Calculated properties

RuW3Ta6 (P21/m, no. 11) was studied in DFT (r2SCAN), where its DOS at the Fermi level equals 0.52 per eV per atom.
Within DFT (r2SCAN), Rh8Cr (I4/mmm, no. 139) is found to have an occupation n_3d per Cr atom of 4.9, a band center ε_3d − EF of occupied Cr states of -2.29 eV, an occupation n_4d per Rh atom of 8.2 and a band center ε_4d − EF of occupied Rh states of -3.05 eV.